Calculated properties

| Formula | Space group | Method | Remark | Result |
|---|---|---|---|---|
| Nd3SbTe2 | Immm, no. 71 | r2SCAN | - | unit cell volume 389.2 Å³; number of atoms in the cell 12 |
| Cu2InGaSe4 | I-4 | r2SCAN | - | unit cell volume 370.7 Å³; number of formula units Z 2 |
| MgHf2O5 | Cmcm | HSE06 | - | unit cell volume 424.6 Å³; number of atoms in the cell 32 |
| Sc5Ag4Cd | P4/mmm | PBEsol | - | unit-cell volume 197.3 Å³; number of formula units Z 1; volume per atom 19.73 Å³ |
| RuNb2Si | Cmmm, no. 65 | r2SCAN | - | volume of the unit cell 124.6 Å³; number of formula units Z 2 |
| Al2Ga2SbAs3 | R3m, no. 160 | PET-OMat-S (machine-learned potential) | - | volume of the unit cell (hexagonal axes) 1211 Å³; number of formula units Z 6 |
| Sn4RhMg | I4/mcm, no. 140 | r2SCAN | - | cell volume V (Z = 4) 536.4 Å³; volume per atom 22.35 Å³ |
| Pb3STe2 | C2/m, no. 12 | HSE06 | - | unit cell volume (Z = 2) 382.4 Å³ |
| Ni | Fm-3m | rSCAN | - | volume of the unit cell (4 atoms) 41.94 Å³ |
| Hf2BiNaO6 | R3, no. 146 | MACE-MPA-0 (machine-learned potential) | - | unit cell volume (hexagonal axes) 412.6 Å³; number of atoms in the cell 30 |
| OF2 | Aea2, no. 41 | HSE06+D3 | - | cell volume V (Z = 4) 213.6 Å³ |
| theta-Al2O3 | C2/m, no. 12 | r2SCAN | - | cell volume V 187.0 Å³; number of formula units Z 4 |
| Ga3Pt3Si4 | Im-3m, no. 229 | r2SCAN | - | volume of the conventional unit cell 634.4 Å³; number of atoms in the cell 40 |
| Cu3Sc3SeS5 | P31m, no. 157 | HSE06 | - | cell volume 226.9 Å³; number of formula units Z 1; volume per atom 18.91 Å³ |
| SiGe | I-4m2, no. 119 | GFN1-xTB (tight binding) | - | cell volume V 276.6 Å³; number of atoms in the cell 12 |
| TiTl2 | R-3m | optB86b-vdW | - | unit-cell volume (hexagonal axes, 9 atoms) 204.3 Å³ |
| VZrSiGe | Pmm2, no. 25 | MACE-MPA-0 (machine-learned potential) | doubtful: it relaxed to a cell whose proportions differ from the given one's by over 8% | cell volume 67.33 Å³; number of formula units Z 1 |
| Cd2SSe | P3m1, no. 156 | Stillinger-Weber (force field) | - | volume of the unit cell 104.9 Å³; number of formula units Z 1; volume per atom 26.23 Å³ |
| La2BaO4 | Cmcm, no. 63 | PET-MAD-S 1.6 (machine-learned potential) | - | unit-cell volume (28 atoms) 512.4 Å³ |
| Sn3Rh6SrSi | P-6m2, no. 187 | r2SCAN | - | volume of the unit cell 191.9 Å³; number of atoms in the cell 11 |
| Cs3SbBr7 | P4/mbm, no. 127 | r²SCAN+rVV10 | - | cell volume V 857.6 Å³; number of atoms in the cell 22 |
| SrCa5Zn4 | P4/mmm | r2SCAN | - | unit cell volume (10 atoms) 288.4 Å³ |
| GaAl3Fe4Ge4 | I4mm, no. 107 | HSE06 | - | conventional cell volume 335.5 Å³; number of formula units Z 2; volume per atom 13.98 Å³ |
| Na2ScBr5 | Cmcm | r²SCAN+rVV10 | - | unit cell volume 1017 Å³; number of formula units Z 4 |